First-principles data

When tetragonal In4GaP4As (I-4m2) (at a pressure of 2 GPa) is calculated with LDA, the average volume per atom is 23.7 Å^3/atom. We ran r2SCAN+rVV10 with HSE06 band edges on a chlorine vacancy in triclinic NbSe2Cl2 (P-1) (2i site at (0.42, 0.85, 0.22), under the growth conditions most favorable for the defect) and found that its charge-state +1 formation energy (EF at the VB maximum) is 0.83 eV, its charge-state 0 formation energy (EF at the VB maximum) is 1.72 eV and its charge-state -1 formation energy (EF at the VB maximum) is 2.77 eV. When rhombohedral CsAg2F6 (R-3) is calculated with r²SCAN, the net magnetization is 0.00 μ_B/atom. We ran r2SCAN shifted to the HSE06 gap on K2HgSn (Cmcm) and found that its calculated offset of the absorption onset above the band gap is 0.28 eV, its threshold energy for direct absorption of 10 per micrometer is 1.42 eV, its direct absorption coefficient at 589 nm is 76 per μm and its ideal solar cell efficiency for a 0.5 μm thick absorber with direct absorption only is 3.2 %.